Computed values

- MgZn2As2 (magnesium zinc arsenide) (P-3m1, no. 164), p-type carriers: HSE06+SOC (PF/τ)_max (300 K, abs(S) ≥ 100 μV/K) 5.5 ×10¹⁰ W/(m K² s), (PF/τ)_max (600 K, abs(S) ≥ 100 μV/K) 18 ×10¹⁰ W/(m K² s)
- NaAlP2S6 (Fdd2, no. 43), electrons as charge carriers: HSE06+SOC maximum power factor divided by relaxation time at 300 K 7.0 ×10¹⁰ W/(m K² s), maximum power factor divided by relaxation time at 600 K 17 ×10¹⁰ W/(m K² s), maximum power factor divided by relaxation time at 900 K 24 ×10¹⁰ W/(m K² s)
- C16H16N2O10Zn (P1, no. 1), p-type carriers: r2SCAN+SOC (remark: The holes are so heavy that they may hop rather than move in bands, which the calculation assumes) maximum power factor divided by relaxation time at 300 K 2.8 ×10¹⁰ W/(m K² s), maximum power factor divided by relaxation time at 600 K 2.8 ×10¹⁰ W/(m K² s), maximum power factor divided by relaxation time at 900 K 2.7 ×10¹⁰ W/(m K² s)
- Ba6Y2W3O18 (barium yttrium tungsten oxide) (R-3m, no. 166), p-type carriers: r2SCAN+SOC maximum power factor divided by relaxation time at 300 K 22 ×10¹⁰ W/(m K² s), maximum power factor divided by relaxation time at 600 K 32 ×10¹⁰ W/(m K² s), maximum power factor divided by relaxation time at 900 K 34 ×10¹⁰ W/(m K² s)
- beta-MoSi2 (P6222), holes: r2SCAN+SOC (remark: The undoped crystal's own electrons and holes change the coefficient by 10 μV/K or more up to 10¹⁹ per cm³ at 300 K, up to 10²⁰ at 600 K and up to 10²⁰ at 900 K, and the second set's often at heavier doping and lower temperature too. Those values hang on the gap, and on giving electrons and holes the same relaxation time. HSE06 gives these bands a gap of 0.54 eV) (PF/τ)_max (600 K, abs(S) ≥ 100 μV/K) 25 ×10¹⁰ W/(m K² s)
- Mg2CdZn2Te5 (magnesium cadmium zinc telluride) (I-4m2, no. 119), electrons as charge carriers: HSE06+SOC (PF/τ)_max (600 K, abs(S) ≥ 100 μV/K) 4.1 ×10¹⁰ W/(m K² s), (PF/τ)_max (900 K, abs(S) ≥ 100 μV/K) 8.2 ×10¹⁰ W/(m K² s)
- ScNbS4 (scandium niobium sulfide) (C2/m, no. 12), electrons as charge carriers: r2SCAN+SOC (remark: The undoped crystal's own electrons and holes change the coefficient by 10 μV/K or more up to 10¹⁹ per cm³ at 300 K, up to 10²⁰ at 600 K and up to 10²⁰ at 900 K, and the second set's often at heavier doping and lower temperature too. Those values hang on the gap, and on giving electrons and holes the same relaxation time. r2SCAN usually makes a gap too narrow. HSE06 gives these bands a gap of 0.32 eV) maximum power factor divided by relaxation time at 300 K 10 ×10¹⁰ W/(m K² s), maximum power factor divided by relaxation time at 600 K 26 ×10¹⁰ W/(m K² s), maximum power factor divided by relaxation time at 900 K 34 ×10¹⁰ W/(m K² s)
- Ba3Sc2O6 (barium scandium oxide) (I4/mmm, no. 139), electrons as charge carriers: HSE06+SOC maximum power factor divided by relaxation time at 300 K 5.6 ×10¹⁰ W/(m K² s), maximum power factor divided by relaxation time at 600 K 11 ×10¹⁰ W/(m K² s), maximum power factor divided by relaxation time at 900 K 16 ×10¹⁰ W/(m K² s)
- Ba4Zr3S10 (barium zirconium sulfide) (I4/mmm, no. 139), electrons as charge carriers: HSE06+SOC maximum power factor divided by relaxation time at 300 K 6.4 ×10¹⁰ W/(m K² s), maximum power factor divided by relaxation time at 600 K 13 ×10¹⁰ W/(m K² s), maximum power factor divided by relaxation time at 900 K 21 ×10¹⁰ W/(m K² s)
- GeSeS (P2_1/c, no. 14), electrons as charge carriers: HSE06+SOC maximum power factor divided by relaxation time at 300 K 6.8 ×10¹⁰ W/(m K² s), maximum power factor divided by relaxation time at 600 K 19 ×10¹⁰ W/(m K² s), maximum power factor divided by relaxation time at 900 K 31 ×10¹⁰ W/(m K² s)
- monoclinic ZrO2, p-type carriers: HSE06+SOC maximum power factor divided by relaxation time at 300 K 15 ×10¹⁰ W/(m K² s), maximum power factor divided by relaxation time at 600 K 28 ×10¹⁰ W/(m K² s), maximum power factor divided by relaxation time at 900 K 40 ×10¹⁰ W/(m K² s)
- tetragonal Ru2Si3 (P-4c2, no. 116), p-type carriers: HSE06+SOC (PF/τ)_max (300 K, abs(S) ≥ 100 μV/K) 3.0 ×10¹⁰ W/(m K² s), (PF/τ)_max (900 K, abs(S) ≥ 100 μV/K) 22 ×10¹⁰ W/(m K² s)
- Ge2TeS (P2_1/m, no. 11), electrons as charge carriers: r2SCAN+SOC (remark: The undoped crystal's own electrons and holes change the coefficient by 10 μV/K or more up to 10¹⁸ per cm³ at 600 K and up to 10¹⁹ at 900 K, and the second set's often at heavier doping and lower temperature too. Those values, of which some even have their sign reversed, hang on the gap, and on giving electrons and holes the same relaxation time. r2SCAN usually makes a gap too narrow. HSE06 gives these bands a gap of 0.83 eV) maximum power factor divided by relaxation time at 600 K 77 ×10¹⁰ W/(m K² s), maximum power factor divided by relaxation time at 900 K 130 ×10¹⁰ W/(m K² s)
- Ba2Ca2Bi2Se (barium calcium bismuth selenide) (I4/mmm, no. 139), p-type carriers: HSE06+SOC maximum power factor divided by relaxation time at 300 K 6.7 ×10¹⁰ W/(m K² s), maximum power factor divided by relaxation time at 600 K 14 ×10¹⁰ W/(m K² s), maximum power factor divided by relaxation time at 900 K 19 ×10¹⁰ W/(m K² s)
- tetragonal ZrOS (P4/nmm, no. 129), electrons as charge carriers: HSE06+SOC maximum power factor divided by relaxation time at 300 K 2.9 ×10¹⁰ W/(m K² s), maximum power factor divided by relaxation time at 600 K 8.2 ×10¹⁰ W/(m K² s), maximum power factor divided by relaxation time at 900 K 15 ×10¹⁰ W/(m K² s)
- Pt2In2O7 (Fd-3m), holes: r2SCAN+SOC maximum power factor divided by relaxation time at 300 K 5.9 ×10¹⁰ W/(m K² s), maximum power factor divided by relaxation time at 600 K 15 ×10¹⁰ W/(m K² s), maximum power factor divided by relaxation time at 900 K 20 ×10¹⁰ W/(m K² s)